Calculated properties

As₂CrLaO₈ [P-3m1] | r2SCAN + SOC | orbital moments (spins along a, Cr): -0.030 μB
F₆ScW [Fm-3m] | GGA-PBEsol | density of states within about 0.2 eV of the Fermi level: 1.339 states/eV per atom | shear modulus (Hill average): 31.45 GPa | Young's modulus (Hill average): 85.70 GPa | elastic constant C11: 267.8 GPa | elastic constant C12: 21.80 GPa | elastic constant C44: 6.19 GPa
MgSbSr [I4/mmm], under 4 GPa pressure | SOGGA | lowest optical phonon at the zone centre (negative if imaginary): 69.44 cm⁻¹
As₂OSr₄ [P2₁/m] | r2SCAN+rVV10 | mean electron mass: 0.21 m_e
Br₁₆Ir₃Sc₁₂ [P-1] | r2SCAN+rVV10 | net spin moment (with spin-orbit coupling): 0.67 μB per formula unit
Mg15Ag [P-6m2] | r²SCAN | resistivity times mean free path along worst axis: 14.5 ×10⁻¹⁶ Ω m²
Co₉HfNb₂ [R-3m] | r²SCAN | quadrupole coupling size (Nb): 42.2 MHz | highest NQR line (Nb): 7.04 MHz
single-layer MoTe₂ channel with a Ta₀.₉Si₀.₁O₂.₄₅ dielectric | dielectric-dependent PBE0 (remark: a learned potential made the glass; this method failed its lab check) | computed insulator gap: 5.788 eV
Al₂LaO₆Y [Imm2], uniaxial strain ε = -0.8% along [100] | HSE06@PBE | computed smallest direct gap: 6.021 eV
Zr2VN3 [Amm2] | HSE | computed band gap: 0.00 eV
PtNi7 [P-6m2], +1.2% biaxial strain in the (0001) plane | r²SCAN | computed band gap: 0.00 eV
BaMg₃N₄Ti [Cm], hole carriers | r2SCAN + SOC | Seebeck coefficient at 300 K (doping 1e+18 per cm³): 631 μV/K | Seebeck coefficient at 300 K (doping 1e+19 per cm³): 434 μV/K | Seebeck coefficient at 300 K (doping 1e+20 per cm³): 245 μV/K | Seebeck coefficient at 300 K (doping 1e+21 per cm³): 108 μV/K
L12 YPt3 [Pm-3m] | r²SCAN | lattice constant a: 4.097 Å; vs expt.: a = 4.075 Å (ordered Cu3Au type)
ordered GeTe₀.₅Se₀.₅ [R3m], evaluated at temperature T = 600 K | r2SCAN+rVV10 | median free path (heat carriers): 6.5 nm | median speed (heat carriers): 1.5 km/s | median lifetime (heat carriers): 4.2 ps
CuIn₅Pd₆ [Immm] | r²SCAN | field gradient Vzz (Cu): 0.35 ×10²¹ V/m² | field gradient's asymmetry (Cu): 0.18 | quadrupole coupling size (Cu): 1.84 MHz | highest NQR line (Cu): 0.927 MHz
amorphous Y2O3, interstitial C, mean over sites | HSE (remark: this method missed its lab check; a learned potential made the glass; only 1 of 5 sites gave a value) | vertical level above valence band (charge +4 to +3): 4.48 eV | vertical level below conduction band (charge +4 to +3): 0.62 eV
Cs₂N₁₂Zn [Pca2₁] | r²SCAN | bulk modulus: 13 GPa
CrPS₃Te [C2/m], nanosheet, 1-layer | rVV10 | cleavage energy: 0.34 J/m2
InSbTe₃ [P2₁/m] | HSE | computed band gap: 0.67 eV
Mn₆Ti₅V [Immm] | r²SCAN | states at the Fermi level per eV per atom of its element (Ti 3d): 0.68 | states at the Fermi level per eV per atom of its element (V 3d): 0.36 | states at the Fermi level per eV per atom of its element (Mn 3d): 0.79
AuPd₂Sb [Fm-3m] | r²SCAN | nearest neighbours (Pd–Au): 2.82 Å | nearest neighbours (Pd–Sb): 2.82 Å
rhombohedral BiAlO3 [R3c] | r²SCAN | mean Bader charge (Bi): 1.96 e | mean Bader charge (Al): 2.59 e | mean Bader charge (O): -1.52 e
Mn2Pt5Co [P3m1] | PBEsol+DMFT | largest lasting moment of a d shell in the paramagnet: 3.855 μB | largest instantaneous moment of a d shell: 3.971 μB
MnO(OH) [Pnma], at 300 K | r2SCAN+U | lattice thermal conductivity (a): 7.8 W/(m K) | lattice thermal conductivity (b): 49 W/(m K) | lattice thermal conductivity (c): 12 W/(m K)
PdTaF6 [C2/m] | r2SCAN+rVV10 | bulk over shear modulus: 2.31 | longitudinal sound speed: 2.79 km/s | transverse sound speed: 1.46 km/s | mean sound speed: 1.64 km/s | Debye temperature: 200 K | minimum lattice thermal conductivity: 0.53 W/(m K)
Hf4C2N [C2/m] | r²SCAN | net moment: 0.00 μB/atom
PdSBr [C2/m] | r2SCAN+rVV10 | computed band gap: 0.72 eV
CdHgMg₂S₄ [I-42m], V_Cd center | r2SCAN with HSE06 band edges (remark: further charges may be stable) | zero phonon line (electron capture at charge -1): 1.12 eV | relaxation energy (electron capture at charge -1): 0.62 eV | mean phonon energy (electron capture at charge -1): 27 meV | lower bound on the Huang Rhys factor (electron capture at charge -1): 22.5 | classical barrier to nonradiative capture (electron capture at charge -1): 0.10 eV | emission peak if radiative (electron capture at charge -1): 0.50 eV
HgIn₄P₄S [R3m] | r2SCAN+rVV10 | distance to the next valence band: 0.00 eV
Ag₂Y [I4/mmm] | r²SCAN | shear modulus: 32.1 GPa | Young's modulus: 85.1 GPa | Poisson ratio: 0.33 | density: 7.94 g/cm³ | hydrostatic bulk modulus: 82.1 GPa | universal anisotropy index: 1.1
Cl₂F₁₆O₈Pb₉ [R-3] | r2SCAN+rVV10 (remark: without LO-TO splitting) | top optical phonon: 1108 cm-1
Br₆CaInPu [P-31c] | r2SCAN+U | magnetisation: 0.17 T